## LaMg3 (111)/α-W (111) interface, coincidence cell 3
r2SCAN+rVV10 results
minimum atom–atom distance between film and substrate: 2.99 angstrom

## Na (110)/RbDyO2 (0001) interface
r2SCAN+rVV10 results
minimum atom–atom distance between film and substrate: 4.41 angstrom
interface dipole barrier: 1.42 eV

## Pnnm NiSb2(010) on Fm-3m Li3Sb(110)
r2SCAN+rVV10 results
minimum atom–atom distance between film and substrate: 2.52 angstrom
interface dipole barrier: 0.473 eV

## SiO2 (101) [P41212]/BiO2 (100) interface
r2SCAN+rVV10 results
minimum atom–atom distance between film and substrate: 1.60 angstrom

## cubic ZnS (100)/Bi2SiO5 (100) interface
r2SCAN+rVV10 results
minimum atom–atom distance between film and substrate: 1.98 angstrom
interface dipole barrier: 1.52 eV

## YPt3 (100)/cubic ZnS (110) interface
r2SCAN+rVV10 results
minimum atom–atom distance between film and substrate: 2.30 angstrom
interface dipole barrier: 0.43 eV

## I41md TaP(001) on Fm-3m TiC(100)
r2SCAN+rVV10 results
minimum atom–atom distance between film and substrate: 2.13 angstrom

## Ti (0001)/Ba2TiO4 (10-1) interface
r2SCAN+rVV10 results
minimum atom–atom distance between film and substrate: 1.98 angstrom
interface dipole barrier: 3.05 eV

## Pm-3m Pd3Sn(100) on Pnma SrHfO3(010)
r2SCAN+rVV10 results
minimum atom–atom distance between film and substrate: 2.21 angstrom
interface dipole barrier: 0.784 eV

## WN (10-10)/tetragonal GeO2 (100) interface, coincidence cell 2
r2SCAN+rVV10 results
minimum atom–atom distance between film and substrate: 1.97 angstrom
interface dipole barrier: -0.841 eV

## CuSe2 (010)/Cu2ZnGeSe4 (103) interface
r2SCAN+rVV10 results
minimum atom–atom distance between film and substrate: 2.34 angstrom
interface dipole barrier: 0.22 eV

## PdCu3 (100)/BaSrTi2O6 (110) [perovskite (100)] interface
r2SCAN+rVV10 results
minimum atom–atom distance between film and substrate: 2.04 angstrom
interface dipole barrier: 0.620 eV

## Rh2P (110)/AlN (11-20) interface
r2SCAN+rVV10 results
minimum atom–atom distance between film and substrate: 2.13 angstrom
interface dipole barrier: 0.544 eV

## Ti (0001)/6H SiC (10-10) interface
r2SCAN+rVV10 results
minimum atom–atom distance between film and substrate: 2.24 angstrom
interface dipole barrier: 0.123 eV

## PdGa (111)/InN (10-10) interface
r2SCAN+rVV10 results
minimum atom–atom distance between film and substrate: 1.86 angstrom
interface dipole barrier: -0.23 eV

## YZn (110)/PbTe (100) interface
r2SCAN+rVV10 results
minimum atom–atom distance between film and substrate: 2.66 angstrom

## Fd-3m C(100) on I-4 Cu2ZnSnSe4(100)
r2SCAN+rVV10 results
minimum atom–atom distance between film and substrate: 1.93 angstrom

## Mo3B2 (110)/HfS2 (0001) interface
r2SCAN+rVV10 results
minimum atom–atom distance between film and substrate: 2.41 angstrom
interface dipole barrier: -0.27 eV

## NdHg (100)/ThCl4 (001) interface
r2SCAN+rVV10 results
minimum atom–atom distance between film and substrate: 2.82 angstrom
interface dipole barrier: -0.59 eV

## Pm-3m NiAl(110) on R-3m LaSb5O12(10-14)
r2SCAN+rVV10 results
minimum atom–atom distance between film and substrate: 1.77 angstrom

## CdSnP2 (100)/AlGaAs2 (001) [zincblende (100)] interface, coincidence cell 4
r2SCAN+rVV10 results
d_min across the interface: 2.31 angstrom

## NdPt2 (110)/Ca4As2O (001) interface
r2SCAN+rVV10 results
minimum atom–atom distance between film and substrate: 2.47 angstrom
interface dipole barrier: 0.71 eV

## WC (11-20)/polar orthorhombic ZrO2 (210) interface
r2SCAN+rVV10 results
minimum atom–atom distance between film and substrate: 1.98 angstrom
interface dipole barrier: 1.38 eV

## Pt (110)/MoO3 (100) interface
r2SCAN+rVV10 results
minimum atom–atom distance between film and substrate: 1.99 angstrom
interface dipole barrier: -1.18 eV